Simulation summary

Crystal & Symmetry & Functional & Remark & Result \\
\hline
Sr2AuP & Fm-3m, no. 225 & r2SCAN+D3(BJ) & - & unit-cell volume 415.5 Å³; number of atoms in the cell 16 \\
Mg3CuO4 & Pm-3m & mBEEF & - & unit-cell volume 73.89 Å³; number of atoms in the cell 8 \\
CoGe & C2/m, no. 12 & DFT (r2SCAN) & - & unit-cell volume (Z = 12) 324.5 Å³ \\
MnPbSTe & R3m & DFT-PBEsol & not the ground state & unit-cell volume (hexagonal axes) 290.0 Å³; number of formula units Z 3; volume per atom 24.17 Å³ \\
Ba2NiO4 & Fd-3m, no. 227 & DFT-PBEsol & - & unit-cell volume (Z = 8) 971.6 Å³; volume per atom 17.35 Å³ \\
TiSb & P2_13, no. 198 & hybrid DFT (HSE06) & - & unit-cell volume (Z = 4) 153.8 Å³ \\
C21H14N2O3 & P2_1, no. 4 & r2SCAN+rVV10 & - & unit-cell volume 780.0 Å³; number of atoms in the cell 80; volume per atom 9.750 Å³ \\
Sr2RuRhGe2 & P-4m2, no. 115 & DFT-PBEsol & - & unit-cell volume (6 atoms) 135.3 Å³ \\
Tl2CdZnF6 & Fm-3m, no. 225 & PBEsol+U & - & unit-cell volume (40 atoms) 614.4 Å³ \\
Ba2AgO3 & Immm, no. 71 & vdW-DF-cx & - & unit-cell volume 212.6 Å³; number of atoms in the cell 12; volume per atom 17.72 Å³ \\
Mg4As2Te & I-4m2, no. 119 & DFT (r2SCAN) & - & unit-cell volume 372.0 Å³; number of formula units Z 2 \\
SrSnP & P4/nmm, no. 129 & PET-OMAD-S (machine-learned potential) & - & unit-cell volume 166.3 Å³; number of atoms in the cell 6 \\
ReSSe & P-6m2, no. 187 & PBE+D3(BJ) & - & unit-cell volume 213.3 Å³; number of formula units Z 4 \\
MgHgI2 & R-3m, no. 166 & r2SCAN+rVV10 & - & unit-cell volume (hexagonal axes, 12 atoms) 481.2 Å³ \\
V5Se4 & I4/m, no. 87 & DFT (r2SCAN) & - & unit-cell volume (Z = 2) 287.2 Å³ \\
Th3P4-type Zr3N4 & - & rev-vdW-DF2 & - & unit-cell volume (28 atoms) 307.2 Å³ \\